Computed values

## TaTiGe2Si2 (F222)
vdW-DF results
volume of the conventional unit cell (Z = 4): 388.4 Å³